Simulation summary

ZnMnP2O7 [P21/c, #14] was studied in r2SCAN+U, where its bulk modulus equals 123 GPa.
Te6S3O20 [Pm, #6] was studied in r2SCAN+D4, where its bulk modulus equals 33 GPa.
Within r²SCAN, ZrSiC2 [P63mc, #186] is found to have a bulk modulus of 165 GPa.
Within r2SCAN+rVV10, seligmannite (PbCuAsS3) is found to have a bulk modulus of 36 GPa.
Within r2SCAN+rVV10, CsTaTe3 [P63/mmc, #194] is found to have a bulk modulus of 22 GPa.
Within r2SCAN+rVV10, Ba5Sb2OSe [P4/mmm, #123] is found to have a bulk modulus of 38 GPa.
Within SevenNet-0 (machine-learned potential), Co5Pt [Cmmm, #65] is found to have a bulk modulus of 215 GPa.
DyPtAs [P63/mmc, #194] was studied in r²SCAN, where its bulk modulus equals 125 GPa.
InVO2 [C2/m] was studied in r2SCAN+U, where its bulk modulus equals 139 GPa.
Within r²SCAN, Mn2FeTaO6 [R3, #146] is found to have a bulk modulus of 168 GPa.
Ti3MnB4 [Pmmm, #47] was studied in r²SCAN, where its bulk modulus equals 219 GPa.
Within r2SCAN+U, FeCrO3 [R-3] is found to have a bulk modulus of 222 GPa.